crystal, space group, functional, result
SrRh, Pnma, r2SCAN, cell volume (8 atoms) 219.2 Å³; volume per atom 27.40 Å³
monoclinic Tl3MnReO8, Cm, PBE+U, cell volume (Z = 2) 490.4 Å³; volume per atom 18.86 Å³
AgBa2InO4, P4/mmm, r2SCAN+rVV10, cell volume 146.8 Å³; number of atoms in the cell 8
wurtzite-stannite Li2CdGeS4, -, r2SCAN+D4, cell volume (16 atoms) 336.2 Å³; volume per atom 21.01 Å³
orthorhombic Cd3ZnS2Te2, Pmm2, Stillinger-Weber (force field), cell volume 221.8 Å³; number of formula units Z 1
trigonal In2Al5BN8, P3m1, PBE, cell volume 181.5 Å³; number of atoms in the cell 16; volume per atom 11.35 Å³
orthorhombic EuIrC2, Amm2, r2SCAN, cell volume 117.9 Å³; number of atoms in the cell 8
TiAl2, I4/mmm, PBE, cell volume (Z = 2) 97.70 Å³
rhombohedral RbInS2, R-3m, r2SCAN, cell volume (hexagonal axes) 305.0 Å³; number of formula units Z 3
rhombohedral BiNb2S4, R-3m, r2SCAN+rVV10, "cell volume (hexagonal axes, 21 atoms) 431.3 Å³"
orthorhombic NiRh2Bi6, Pnnm, r2SCAN, cell volume (18 atoms) 442.1 Å³
orthorhombic Mg5Zn2Se7, Immm, PBEsol, cell volume (Z = 2) 551.4 Å³